First-principles data

SrVMnP2 [#119] was studied in r²SCAN, where its modulus of rigidity (G) equals 36.5 GPa, its elastic modulus equals 91.8 GPa, its Poisson ratio (ν) equals 0.26, its crystallographic density Dx equals 4.40 g/cm3, its bulk modulus equals 63.0 GPa and its A^U equals 0.46.

Within r²SCAN, LaRuAl5 [P4/mmm] (remark: metallic, and in good metals electrons carry most of the heat) is found to have a Pugh ratio (K/G) of 1.36, a longitudinal elastic wave velocity (vl) of 6.25 km s⁻¹, a transverse speed of sound of 3.81 km s⁻¹, a mean acoustic wave velocity of 4.21 km s⁻¹, a Debye temperature TD of 465 K and a κ_min of 1.1 W/(m K).